Mg4As2Te [R-3m]; r2SCAN+rVV10; cell volume (hexagonal axes, 21 atoms): 471.4 Å³
Hf2TlN [P63/mmc]; r²SCAN; cell volume: 135.7 Å³; number of formula units Z: 2
Ti4Si3GeTe4 [I-42m]; OFR2 (remark: doubtful: it relaxed to a cell whose proportions differ from the given one's by over 8%); cell volume: 483.6 Å³; number of formula units Z: 2; volume per atom: 20.15 Å³
Hg2Pb2AsP2Sb [C2]; PET-MAD-S 1.6 (machine-learned potential); cell volume: 477.4 Å³; number of formula units Z: 2
ThSiO4 [I41/amd]; r²SCAN; cell volume: 323.8 Å³; number of atoms in the cell: 24; volume per atom: 13.49 Å³
PuBrF [P4/nmm]; r²SCAN; cell volume: 127.3 Å³; number of formula units Z: 2
Rb2SiF2Cl4 [C2/m]; vdW-DF3-opt1; cell volume (Z = 2): 420.3 Å³
ZrNb3N4 [Pm-3m]; GGA-PBEsol; cell volume (8 atoms): 86.42 Å³; volume per atom: 10.80 Å³
Be2ZnCdSi4P8 [C2]; r²SCAN; cell volume: 592.6 Å³; number of formula units Z: 2; volume per atom: 18.52 Å³
Ta5RhPt4 [P4/mmm]; r²SCAN; cell volume: 160.2 Å³; number of formula units Z: 1; volume per atom: 16.02 Å³
Y4CS2 [Cmmm]; HSE; cell volume: 314.6 Å³; number of atoms in the cell: 14
Mg3Ir2Cu [Cmmm]; PET-MAD-S 1.6 (machine-learned potential); cell volume: 176.7 Å³; number of atoms in the cell: 12
TiV2C2 [Immm]; GGA-PBEsol; cell volume: 108.3 Å³; number of formula units Z: 2; volume per atom: 10.83 Å³
NaInO2 [R-3m]; SevenNet-0 (machine-learned potential); cell volume (hexagonal axes): 155.2 Å³; number of formula units Z: 3
SrCuGe [P63/mmc]; r²SCAN; cell volume (6 atoms): 140.3 Å³; volume per atom: 23.39 Å³
Ba6Bi2PTe [P21/c]; r2SCAN+rVV10; cell volume: 904.2 Å³; number of formula units Z: 2; volume per atom: 45.21 Å³
A15 Mo3Al; PET-OMATPES (a learned potential that was trained on r2SCAN), at its own relaxed structure and not DFT's; cell volume: 121.4 Å³; number of atoms in the cell: 8
GdPtHgZn [F-43m]; PBEsol+U; cell volume: 311.0 Å³; number of formula units Z: 4
ErAu2 [I4/mmm]; HSE06+D3; cell volume (6 atoms): 115.4 Å³
CaZn2Sb2 [P-3m1]; r²SCAN; cell volume: 127.8 Å³; number of atoms in the cell: 5
Pt8Si3 [Cmmm]; r²SCAN; cell volume: 339.0 Å³; number of formula units Z: 2; volume per atom: 15.41 Å³
tetragonal BiOCl [P4/nmm]; PBE+D3(BJ); cell volume: 111.7 Å³; number of atoms in the cell: 6
Sc6Nb2C7 [P4332]; r²SCAN; cell volume (60 atoms): 794.4 Å³
Au2Ag5PdIn2 [Pm]; GGA-PBEsol; cell volume: 175.2 Å³; number of formula units Z: 1
SrInON [Pca21]; HSE; cell volume (16 atoms): 290.4 Å³
CaZnOS [Cmc21]; r²SCAN; cell volume (Z = 4): 281.4 Å³; volume per atom: 17.59 Å³
Ti9SnO20 [C2/m]; r²SCAN; cell volume: 635.4 Å³; number of atoms in the cell: 60
NaW2O5(AsO4) [P212121]; r²SCAN; cell volume: 709.3 Å³; number of formula units Z: 4
gamma-ZrH; GGA-PBEsol; cell volume (4 atoms): 50.86 Å³
A15 Mo3Si [Pm-3n]; r²SCAN; cell volume (Z = 2): 116.8 Å³
InHf3Se6 [P-31m]; r2SCAN+rVV10; cell volume (Z = 1): 285.7 Å³
Mo3Re [Fm-3m]; r²SCAN; cell volume (Z = 4): 246.6 Å³